Na2CrVSe4 (space group P2/m) by r2SCAN -> density-of-states mass of conduction electrons 0.71 mₑ, conduction band effective density of states N_c at 300 K 1.5e+19 cm^-3, energy offset of the next same-spin conduction band 1.60 eV, energy of the opposite-spin conduction band minimum above the CBM 1.11 eV, hole effective mass m_h* 2.0 mₑ, m_h* (DOS) 3.8 mₑ
Na2FeRhO4 (space group P2/m) by r2SCAN+U -> density-of-states mass of conduction electrons 3.9 mₑ, conduction band effective density of states N_c at 300 K 1.9e+20 cm^-3, energy offset of the next same-spin conduction band 0.28 eV, hole effective mass m_h* 2.4 mₑ, m_h* (DOS) 2.9 mₑ, N_v at 300 K 1.2e+20 cm^-3
K3CeNp2Se6 (space group C2/m) by r2SCAN+rVV10 -> density-of-states mass of conduction electrons 1.2 mₑ, conduction band effective density of states N_c at 300 K 3.4e+19 cm^-3, energy offset of the next same-spin conduction band 0.09 eV, energy of the opposite-spin conduction band minimum above the CBM 0.38 eV, m_h* (DOS) 15 mₑ, N_v at 300 K 1.5e+21 cm^-3
Rb2UZrO6 (space group Fm-3m) by r2SCAN -> density-of-states mass of conduction electrons 45 mₑ, conduction band effective density of states N_c at 300 K 7.5e+21 cm^-3, CB1–CB2 separation 0.46 eV, hole effective mass m_h* 2.9 mₑ, m_h* (DOS) 25 mₑ, N_v at 300 K 3.1e+21 cm^-3
Cs2NaSmBr6 (space group Fm-3m) by r2SCAN+rVV10 -> density-of-states mass of conduction electrons 3.8 mₑ, conduction band effective density of states N_c at 300 K 1.9e+20 cm^-3, CB1–CB2 separation 0.00 eV, hole effective mass m_h* 1.9 mₑ, m_h* (DOS) 7.2 mₑ, N_v at 300 K 4.8e+20 cm^-3
C12H12CoO6 (space group P21/c) by r2SCAN+rVV10 -> density-of-states mass of conduction electrons 6.5 mₑ, conduction band effective density of states N_c at 300 K 4.2e+20 cm^-3, energy offset of the next same-spin conduction band 0.00 eV, energy of the opposite-spin conduction band minimum above the CBM 0.07 eV, hole effective mass m_h* 12 mₑ, m_h* (DOS) 4.7 mₑ
Sr3P2S8 (space group P-3m1) by r2SCAN -> density-of-states mass of conduction electrons 0.54 mₑ, conduction band effective density of states N_c at 300 K 9.9e+18 cm^-3, CB1–CB2 separation 0.59 eV, hole effective mass m_h* 0.76 mₑ, m_h* (DOS) 1.6 mₑ, N_v at 300 K 5e+19 cm^-3
AgAlTeS (space group Cc) by r2SCAN+rVV10 -> density-of-states mass of conduction electrons 0.18 mₑ, conduction band effective density of states N_c at 300 K 2e+18 cm^-3, CB1–CB2 separation 0.39 eV, hole effective mass m_h* 0.67 mₑ, m_h* (DOS) 0.85 mₑ, N_v at 300 K 2e+19 cm^-3
Y3InS6 (space group Pnnm) by r2SCAN -> density-of-states mass of conduction electrons 0.71 mₑ, conduction band effective density of states N_c at 300 K 1.5e+19 cm^-3, CB1–CB2 separation 0.00 eV, hole effective mass m_h* 1.4 mₑ, m_h* (DOS) 1.5 mₑ, N_v at 300 K 4.7e+19 cm^-3
LiEu2(CN2)I3 (space group Fd-3m) by r2SCAN -> density-of-states mass of conduction electrons 0.63 mₑ, conduction band effective density of states N_c at 300 K 1.3e+19 cm^-3, energy offset of the next same-spin conduction band 0.00 eV, energy of the opposite-spin conduction band minimum above the CBM 0.54 eV, m_h* (DOS) 39 mₑ, N_v at 300 K 6.1e+21 cm^-3
silver tantalate (space group R-3) by r2SCAN -> density-of-states mass of conduction electrons 1.1 mₑ, conduction band effective density of states N_c at 300 K 2.7e+19 cm^-3, CB1–CB2 separation 1.31 eV, hole effective mass m_h* 2.7 mₑ, m_h* (DOS) 9.9 mₑ, N_v at 300 K 7.8e+20 cm^-3
BaYFe4O7 (space group P21) by r2SCAN+U -> density-of-states mass of conduction electrons 13 mₑ, conduction band effective density of states N_c at 300 K 1.2e+21 cm^-3, energy offset of the next same-spin conduction band 0.00 eV, energy of the opposite-spin conduction band minimum above the CBM 0.20 eV, hole effective mass m_h* 33 mₑ, m_h* (DOS) 14 mₑ
Li2HgZnCl6 (space group R3) by r2SCAN -> density-of-states mass of conduction electrons 0.52 mₑ, conduction band effective density of states N_c at 300 K 9.3e+18 cm^-3, CB1–CB2 separation 3.08 eV, hole effective mass m_h* 4.9 mₑ, m_h* (DOS) 9.0 mₑ, N_v at 300 K 6.8e+20 cm^-3
magnesium cobalt pyrophosphate (space group C2) by r2SCAN+U -> density-of-states mass of conduction electrons 40 mₑ, conduction band effective density of states N_c at 300 K 6.2e+21 cm^-3, energy offset of the next same-spin conduction band 0.44 eV, hole effective mass m_h* 13 mₑ, m_h* (DOS) 13 mₑ, N_v at 300 K 1.1e+21 cm^-3
MoTeSe (space group P63mc) by r2SCAN+rVV10 -> density-of-states mass of conduction electrons 2.0 mₑ, conduction band effective density of states N_c at 300 K 6.9e+19 cm^-3, CB1–CB2 separation 0.42 eV, hole effective mass m_h* 1.1 mₑ, m_h* (DOS) 1.1 mₑ, N_v at 300 K 3.1e+19 cm^-3
CsRhP2S7 (space group C2) by r2SCAN+rVV10 -> density-of-states mass of conduction electrons 3.7 mₑ, conduction band effective density of states N_c at 300 K 1.8e+20 cm^-3, CB1–CB2 separation 0.21 eV, hole effective mass m_h* 3.7 mₑ, m_h* (DOS) 5.2 mₑ, N_v at 300 K 2.9e+20 cm^-3
Ba4Zr3TiO12 (space group P4/mmm) by r2SCAN -> density-of-states mass of conduction electrons 1.2 mₑ, conduction band effective density of states N_c at 300 K 3.5e+19 cm^-3, CB1–CB2 separation 0.68 eV, hole effective mass m_h* 3.3 mₑ, m_h* (DOS) 9.9 mₑ, N_v at 300 K 7.9e+20 cm^-3
Ag2SnTeS2 (space group Imm2) by r2SCAN+rVV10 -> density-of-states mass of conduction electrons 0.098 mₑ, conduction band effective density of states N_c at 300 K 7.6e+17 cm^-3, CB1–CB2 separation 1.62 eV, hole effective mass m_h* 0.46 mₑ, m_h* (DOS) 1.0 mₑ, N_v at 300 K 2.6e+19 cm^-3
Li3MnPtO6 (space group C2) by r2SCAN -> density-of-states mass of conduction electrons 4.2 mₑ, conduction band effective density of states N_c at 300 K 2.1e+20 cm^-3, energy offset of the next same-spin conduction band 2.25 eV, hole effective mass m_h* 10 mₑ, m_h* (DOS) 13 mₑ, N_v at 300 K 1.2e+21 cm^-3
Ba3Sr3As4P2 (space group P-62m) by r2SCAN+rVV10 -> density-of-states mass of conduction electrons 0.51 mₑ, conduction band effective density of states N_c at 300 K 9.3e+18 cm^-3, CB1–CB2 separation 0.32 eV, hole effective mass m_h* 0.79 mₑ, m_h* (DOS) 1.3 mₑ, N_v at 300 K 3.5e+19 cm^-3
Cs2SeS (space group P21/c) by r2SCAN+rVV10 -> density-of-states mass of conduction electrons 4.2 mₑ, conduction band effective density of states N_c at 300 K 2.1e+20 cm^-3, CB1–CB2 separation 0.00 eV, hole effective mass m_h* 4.6 mₑ, m_h* (DOS) 4.0 mₑ, N_v at 300 K 2e+20 cm^-3
Tl2Zr(BO3)2 (space group R-3m) by r2SCAN+rVV10 -> density-of-states mass of conduction electrons 4.8 mₑ, conduction band effective density of states N_c at 300 K 2.7e+20 cm^-3, CB1–CB2 separation 0.54 eV, hole effective mass m_h* 2.1 mₑ, m_h* (DOS) 4.3 mₑ, N_v at 300 K 2.2e+20 cm^-3
RbK2AsBr6 (space group R3) by r2SCAN+rVV10 -> density-of-states mass of conduction electrons 3.5 mₑ, conduction band effective density of states N_c at 300 K 1.7e+20 cm^-3, CB1–CB2 separation 0.10 eV, hole effective mass m_h* 6.4 mₑ, m_h* (DOS) 4.8 mₑ, N_v at 300 K 2.6e+20 cm^-3
RbCeBr3 (space group Pnma) by r2SCAN+U -> density-of-states mass of conduction electrons 6.6 mₑ, conduction band effective density of states N_c at 300 K 4.3e+20 cm^-3, energy offset of the next same-spin conduction band 0.00 eV, energy of the opposite-spin conduction band minimum above the CBM 0.12 eV, hole effective mass m_h* 4.4 mₑ, m_h* (DOS) 2.2 mₑ
Ge3P4 (space group P-43m) by r2SCAN -> density-of-states mass of conduction electrons 0.52 mₑ, conduction band effective density of states N_c at 300 K 9.3e+18 cm^-3, CB1–CB2 separation 0.00 eV, hole effective mass m_h* 0.40 mₑ, m_h* (DOS) 2.8 mₑ, N_v at 300 K 1.2e+20 cm^-3
Sr2ScReO6 (space group P21/c) by r2SCAN -> density-of-states mass of conduction electrons 4.9 mₑ, conduction band effective density of states N_c at 300 K 2.7e+20 cm^-3, energy offset of the next same-spin conduction band 0.02 eV, hole effective mass m_h* 5.1 mₑ, m_h* (DOS) 8.2 mₑ, N_v at 300 K 5.9e+20 cm^-3
TlCa2PuCl8 (space group P2/m) by r2SCAN+rVV10 -> density-of-states mass of conduction electrons 11 mₑ, conduction band effective density of states N_c at 300 K 9.3e+20 cm^-3, energy offset of the next same-spin conduction band 0.00 eV, energy of the opposite-spin conduction band minimum above the CBM 1.62 eV, m_h* (DOS) 15 mₑ, N_v at 300 K 1.5e+21 cm^-3
rock-salt rubidium hydride (space group Fm-3m) by r2SCAN+rVV10 -> density-of-states mass of conduction electrons 1.3 mₑ, conduction band effective density of states N_c at 300 K 3.6e+19 cm^-3, CB1–CB2 separation 3.29 eV, hole effective mass m_h* 1.0 mₑ, m_h* (DOS) 3.1 mₑ, N_v at 300 K 1.4e+20 cm^-3
La2PoO2 (space group I4/mmm) by r2SCAN -> density-of-states mass of conduction electrons 4.3 mₑ, conduction band effective density of states N_c at 300 K 2.2e+20 cm^-3, CB1–CB2 separation 0.23 eV, hole effective mass m_h* 0.50 mₑ, m_h* (DOS) 2.9 mₑ, N_v at 300 K 1.2e+20 cm^-3
NdCuMgSe3 (space group P21/m) by r2SCAN -> density-of-states mass of conduction electrons 0.51 mₑ, conduction band effective density of states N_c at 300 K 9.1e+18 cm^-3, CB1–CB2 separation 0.38 eV, hole effective mass m_h* 1.1 mₑ, m_h* (DOS) 2.9 mₑ, N_v at 300 K 1.2e+20 cm^-3
Tl2HfI2Cl4 (space group C2/m) by r2SCAN+rVV10 -> density-of-states mass of conduction electrons 3.6 mₑ, conduction band effective density of states N_c at 300 K 1.7e+20 cm^-3, CB1–CB2 separation 0.00 eV, hole effective mass m_h* 1.1 mₑ, m_h* (DOS) 2.6 mₑ, N_v at 300 K 1.1e+20 cm^-3
AgIn5Te4Se4 (space group P-42m) by r2SCAN+rVV10 -> density-of-states mass of conduction electrons 0.11 mₑ, conduction band effective density of states N_c at 300 K 9.4e+17 cm^-3, CB1–CB2 separation 0.89 eV, hole effective mass m_h* 0.89 mₑ, m_h* (DOS) 3.5 mₑ, N_v at 300 K 1.6e+20 cm^-3